Calculated properties

When trigonal AlF<sub>6</sub>NaZn (P-31c) is calculated with r2SCAN shifted to the HSE06 gap, the ordinary refractive index at 589 nm is 1.39 and the refractive index n<sub>c</sub> at 589 nm is 1.37. We ran r²SCAN on tetragonal Co<sub>5</sub>Ni<sub>4</sub> (I4/mmm) and found that its highest magnetic moment on any atom is 1.97 μ_B, its saturation magnetization is 1.44 T, its magnitude of the spin polarisation P at the Fermi energy is 70 % and its energy gain of the FM state over the most stable alternative spin configuration is 110 meV per magnetic atom. When trigonal Al<sub>2</sub>Li<sub>15</sub>N<sub>2</sub> (P3m1) is calculated with r²SCAN, the bulk modulus B<sub>0</sub> is 24 GPa. When Ag5AuF6 (C2/m) is calculated with r²SCAN, the mean net atomic charge of Ag from Bader analysis is 0.73 e, the mean net atomic charge of Au from Bader analysis is 0.60 e and the mean net atomic charge of F from Bader analysis is -0.71 e.